DFT results

PtRhCa₂P₂ (space group Pmc2₁); a learned potential, quasi-harmonic to first order, at constant pressure, without any electrons' part, on a structure that the potential relaxed and DFT didn't; heat capacity at constant pressure at 300 K by a learned potential: 138.0 J/(mol K)
Sb₁₀Se₃ (space group R-3m); r²SCAN+rVV10; isochoric heat capacity (50 K): 172 J/(mol K); isochoric heat capacity (100 K): 266 J/(mol K); isochoric heat capacity (200 K): 308 J/(mol K); isochoric heat capacity (298 K): 317 J/(mol K); isochoric heat capacity (600 K): 322 J/(mol K); isochoric heat capacity (1000 K): 324 J/(mol K)